Ga6Ir4Ba (P-6m2) was studied in DFT (r2SCAN), where its n(Ga 4p) per atom summed over filled states equals 2.0 and its mean energy of the filled gallium 4p states measured from the Fermi level equals -3.89 eV.

Within DFT (r2SCAN), K2OsN3O5Cl3 (P21/m) is found to have a n(K 3p) per atom summed over filled states of 6.0, a centre of gravity of the occupied K 3p states with respect to the top of the valence band of -11.68 eV, a n(Os 5d) per atom summed over filled states of 6.0, a centre of gravity of the occupied Os 5d states with respect to the top of the valence band of -2.61 eV, a n(N 2p) per atom summed over filled states of 2.6 and a centre of gravity of the occupied N 2p states with respect to the top of the valence band of -7.46 eV.

Within r²SCAN+rVV10, PbTlLiI4 (P21/m) is found to have a n(I 5p) per atom summed over filled states of 5.4 and a centre of gravity of the occupied I 5p states with respect to the top of the valence band of -1.31 eV.

CaFeB4 (Pbam) was studied in DFT (r2SCAN), where its n(Fe 3d) per atom summed over filled states equals 6.7, its mean energy of the filled iron 3d states measured from the Fermi level equals -2.33 eV, its n(B 2p) per atom summed over filled states equals 2.7 and its mean energy of the filled boron 2p states measured from the Fermi level equals -3.95 eV.